hexagonal LaScO3 (P-6m2, #187) by PBE0 -> volume of the conventional unit cell 92.65 Å³, number of atoms in the cell 5
orthorhombic AgGa (Cmmm, #65) by PBEsol -> volume of the conventional unit cell 66.96 Å³, number of formula units Z 2
tetragonal Cu9Co8Se16 (I-42m, #121) by r2SCAN -> volume of the conventional unit cell 1332 Å³, number of formula units Z 2
orthorhombic AgCdAs (Pnma, #62) by r2SCAN -> volume of the conventional unit cell 248.6 Å³, number of atoms in the cell 12
Ca8PdAg2 (C2/m) by r2SCAN -> volume of the conventional unit cell 689.5 Å³, number of formula units Z 2
monoclinic FeCu3Sb4Te4 (Pm, #6) by HSE06 (remark: not the ground state) -> volume of the conventional unit cell 349.1 Å³, number of atoms in the cell 12, volume per atom 29.09 Å³
rhombohedral GaSbAs2 (R-3m, #166) by PBEsol -> volume of the conventional unit cell (hexagonal axes) 253.7 Å³, number of atoms in the cell 12
TlBi4In7S18 (Pm) by HSE06+D3 -> volume of the conventional unit cell 677.4 Å³, number of atoms in the cell 30
tetragonal MoNiCu2 (P4mm, #99) by HSE06 -> volume of the conventional unit cell 49.45 Å³, number of atoms in the cell 4, volume per atom 12.36 Å³
monoclinic ScAsS2 (C2/c, #15) by r2SCAN -> volume of the conventional unit cell (Z = 4) 353.6 Å³
tetragonal GeO2 by rigid-ion Morse (force field) -> volume of the conventional unit cell (Z = 2) 56.43 Å³, volume per atom 9.404 Å³
monoclinic Nb3VO10 (P21/c, #14) by r2SCAN -> volume of the conventional unit cell 653.0 Å³, number of atoms in the cell 56
alpha-Ta5Si3 (I4/mcm) by r2SCAN -> volume of the conventional unit cell 505.0 Å³, number of formula units Z 4
tetragonal RuCuAl2 (P4/mmm, #123) by HSE06 -> volume of the conventional unit cell 52.70 Å³, number of formula units Z 1, volume per atom 13.18 Å³
trigonal Cu2S (P-31c, #163) by r2SCAN -> volume of the conventional unit cell 357.1 Å³, number of formula units Z 8
ZrSe5 (Cmcm) by r²SCAN+D4 -> volume of the conventional unit cell (24 atoms) 639.8 Å³, volume per atom 26.66 Å³
orthorhombic In2SiO5 (Pnma, #62) by r2SCAN -> volume of the conventional unit cell 429.7 Å³, number of atoms in the cell 32
monoclinic LiV4S8 (C2/m, #12) by r2SCAN -> volume of the conventional unit cell 473.7 Å³, number of formula units Z 2
cubic Mo3Ag (Pm-3n, #223) by PBEsol -> volume of the conventional unit cell (Z = 2) 123.8 Å³
tetragonal Ta3Cu4 (I4/mmm, #139) by LDA -> volume of the conventional unit cell (14 atoms) 193.1 Å³, volume per atom 13.79 Å³
Y2Ti3B2 (P63/mmc) by r2SCAN -> volume of the conventional unit cell (Z = 2) 240.1 Å³
monoclinic CuF3 (C2/m, #12) by rVV10 -> volume of the conventional unit cell (Z = 4) 200.7 Å³
alpha-GaF3 by r²SCAN+U -> volume of the conventional unit cell (hexagonal axes, Z = 6) 276.2 Å³
monoclinic PaN2 (C2/m, #12) by PBEsol -> volume of the conventional unit cell 155.2 Å³, number of formula units Z 4